RhAgP2O8 (space group C2/m, monoclinic), (001) in-plane biaxial strain of +3%, no out-of-plane cell relaxation by PBEsol → density of states within about 0.4 eV of the Fermi level 0.538 states/eV per atom, largest spin moment on one atom 0.000 μB
φ-AgIn2, Cd_Ag defect, 25% Cd substitution by PBEsol+SOC → density of states within about 0.4 eV of the Fermi level 0.375 states/eV per atom
Hf3Ge2 (space group P4/mbm, tetragonal), Cd_Hf defect (4-fold site), 1 in every 18 substituted by HSE06 → density of states within about 0.4 eV of the Fermi level 0.367 states/eV per atom
Hf2GeSb (space group P63/mmc), neutral Ge vacancy, 32-atom cell by r2SCAN+SOC → density of states within about 0.4 eV of the Fermi level 0.483 states/eV per atom
Mg3Y3IrZn2 (space group P31m), neutral Zn-on-Y antisite, 27-atom cell by r²SCAN → density of states within about 0.4 eV of the Fermi level 0.775 states/eV per atom
Ca3AgIn2 (space group P4/mmm, tetragonal) by PBEsol → density of states within about 0.4 eV of the Fermi level 0.531 states/eV per atom
YNb2Pd9 (space group P4/mmm) by optB88-vdW → density of states within about 0.4 eV of the Fermi level 0.928 states/eV per atom
Si5C3SnGe (space group Cm, monoclinic) by optB88-vdW → density of states within about 0.4 eV of the Fermi level 0.209 states/eV per atom
ScNi6P4 (space group P-6m2, hexagonal) by HSE06 → density of states within about 0.4 eV of the Fermi level 0.303 states/eV per atom
BaSi2 (space group P6/mmm, hexagonal), Fe_Si defect, 1 in every 24 substituted by PBEsol → density of states within about 0.4 eV of the Fermi level 0.493 states/eV per atom, spin polarisation near the Fermi level -6.21 %, net spin moment of the cell 1.407 μB, largest spin moment on one atom 1.534 μB
Sr2FeReO6 (space group I4/m), Ba substituting for Sr, 1 in 6 by PBEsol (remark: doubtful) → density of states within about 0.4 eV of the Fermi level 0.329 states/eV per atom, spin polarisation near the Fermi level -62.02 %, net spin moment of the cell 9 μB, largest spin moment on one atom 3.535 μB
VPd3 (space group R-3m, rhombohedral) by MVS → density of states within about 0.4 eV of the Fermi level 1.102 states/eV per atom, spin polarisation near the Fermi level 70.09 %, largest spin moment on one atom 1.690 μB
Sc3Rh2PdGa3 (space group P31m), neutral Rh-on-Ga antisite, 27-atom cell by r²SCAN → density of states within about 0.4 eV of the Fermi level 0.587 states/eV per atom
MgScAu2Si2 (space group Amm2, orthorhombic), Al_Si defect, 1 in every 8 substituted by r²SCAN → density of states within about 0.4 eV of the Fermi level 0.338 states/eV per atom
HfZrSe2Te2 (space group P-3m1, trigonal), -1% equibiaxial strain in (0001) by r2SCAN+D3(BJ) → density of states within about 0.4 eV of the Fermi level 0.188 states/eV per atom, energy relative to the unstrained cell 1.983 meV/atom, mean in-plane stress, positive in tension -1.047 GPa
NbW3S3Se5 (space group P3m1, trigonal) by HSE12 → density of states within about 0.4 eV of the Fermi level 0.199 states/eV per atom
CaY2Al9 (space group R-3m, rhombohedral), neutral Y_Ca defect, 48-atom supercell by vdW-DF2 → density of states within about 0.4 eV of the Fermi level 0.478 states/eV per atom
HfNb6P4 (space group P-6m2, hexagonal) by LDA → density of states within about 0.4 eV of the Fermi level 0.739 states/eV per atom
WPd7 (space group I4/mmm, tetragonal) by HSE06 → density of states within about 0.4 eV of the Fermi level 0.543 states/eV per atom
NiZnAl4 (space group I41/amd) by BEEF-vdW → density of states within about 0.4 eV of the Fermi level 0.303 states/eV per atom
NbCo2 (space group P63/mmc), -4.5% biaxial strain in the (10-10) plane, other dimensions held by PBEsol → density of states within about 0.4 eV of the Fermi level 1.336 states/eV per atom, spin polarisation near the Fermi level -2.89 %, largest spin moment on one atom 0.287 μB, energy relative to the unstrained cell 105.7 meV/atom, mean in-plane stress, positive in tension -34.50 GPa
Ca2Rh3Al (space group R-3m, rhombohedral), Zn_Al defect, 1 in every 4 substituted by HSE12s → density of states within about 0.4 eV of the Fermi level 0.395 states/eV per atom
Sc4GeSe3 (space group I4/mmm, tetragonal), neutral N_i defect, 32-atom supercell by vdW-DF-C09 → density of states within about 0.4 eV of the Fermi level 0.382 states/eV per atom
InGaAl4Sb2As4 (space group C2/m, monoclinic) by HSE06 → density of states within about 0.4 eV of the Fermi level 0.336 states/eV per atom
Ti2SiGe3 (space group C222), Sn substituting for Si, 1 in 6 by HSE12 → density of states within about 0.4 eV of the Fermi level 0.264 states/eV per atom
TiMo2 (space group P6_3/mmc, hexagonal) by HSE06 → density of states within about 0.4 eV of the Fermi level 0.478 states/eV per atom, shear modulus (Hill average) 71.30 GPa, Young's modulus (Hill average) 192.6 GPa, elastic constant C11 342.8 GPa, elastic constant C12 158.7 GPa, elastic constant C13 156.3 GPa
TiCoAl2 (space group P4/mmm, tetragonal) by MVS → density of states within about 0.4 eV of the Fermi level 0.752 states/eV per atom
Cu2NCl (space group P-6m2, hexagonal) by PBEsol → density of states within about 0.4 eV of the Fermi level 0.772 states/eV per atom, spin polarisation near the Fermi level 6.51 %, largest spin moment on one atom 0.480 μB
NiAl8 (space group I4/mmm, tetragonal), Sn_Al defect (next to 11 Al and 1 Ni), 1 in every 24 substituted by revTPSS → density of states within about 0.4 eV of the Fermi level 0.399 states/eV per atom
SrPtAu11 (space group P-1, triclinic), neutral Vac_Au defect (site 2 of 7), 26-atom supercell by r2SCAN+SOC → density of states within about 0.4 eV of the Fermi level 0.324 states/eV per atom
Sc6NiRu2Ir3 (space group C2/m), +3% uniaxial strain along [010] by mBEEF → density of states within about 0.4 eV of the Fermi level 0.348 states/eV per atom, energy relative to the unstrained cell 9.254 meV/atom, uniaxial stress, positive in tension 5.864 GPa
Ta3Pt (space group Pm-3n, cubic) by HSE06 (remark: doubtful: the average over energy may be far from the value at the Fermi level itself, and can even change the other way) → density of states within about 0.4 eV of the Fermi level 0.799 states/eV per atom